With r²SCAN+rVV10, we obtain for Sr2H3Br in P-3m1 a unit-cell volume (6 atoms) of 106.4 Å³. Calculations on double perovskite LiLa₂MoO₆ with HSE yield a cell volume V (Z = 2) of 251.8 Å³. With r²SCAN+SOC, we obtain for AuZn₂Ga in P4/mmm, no. 123 a unit-cell volume (4 atoms) of 63.47 Å³. With r²SCAN+rVV10, we obtain for CaZn₂MnN₁₆H₃₂Cl₈ in P2/m, no. 10 a volume of the conventional unit cell of 582.6 Å³, a number of formula units Z of 1 and a volume per atom of 9.710 Å³. With SevenNet-0 (machine-learned potential), we obtain for KTi₂NbO₆ in C2/m, no. 12 a volume of the conventional unit cell (40 atoms) of 536.6 Å³. Calculations on TaIr₂Ga in I4/mmm, no. 139 with r²SCAN yield a conventional cell volume of 119.9 Å³, a number of atoms in the cell of 8 and a volume per atom of 14.98 Å³. With HSE, we obtain for HfMoN₂ in P312, no. 149 a unit cell volume (Z = 3) of 129.2 Å³ and a volume per atom of 10.77 Å³. With PET-OMat-S (machine-learned potential), we obtain for TaCo₆Ge₅ in Cmmm, no. 65 a unit cell volume of 306.5 Å³, a number of atoms in the cell of 24 and a volume per atom of 12.77 Å³.